| compound | space group | functional | result |
|---|---|---|---|
| SrCa3Au4As4 | C2/m | DFT-r2SCAN | unit-cell volume 551.5 Å³; number of formula units Z 2; volume per atom 22.98 Å³ |
| Y2P | P4/nmm | rMS-RPBEl | unit-cell volume (Z = 2) 142.2 Å³; volume per atom 23.70 Å³ |
| Co2GeSi | #31 | DFT-PBEsol | unit-cell volume 95.64 Å³; number of formula units Z 2 |
| perovskite magnesium metagermanate | - | rigid-ion Morse (force field) | unit-cell volume (20 atoms) 187.9 Å³ |
| YAg3F6 | #167 | DFT-r2SCAN | unit-cell volume (hexagonal axes) 967.2 Å³; number of atoms in the cell 60 |
| Al3NPSb | #156 | MS1 | unit-cell volume (Z = 1) 117.0 Å³ |
| rutile germanium(IV) oxide | - | MACE-MPA-0 (machine-learned potential) | unit-cell volume (6 atoms) 58.37 Å³ |
| Zr2CN | #69 | DFT-PBEsol | unit-cell volume 786.9 Å³; number of formula units Z 16 |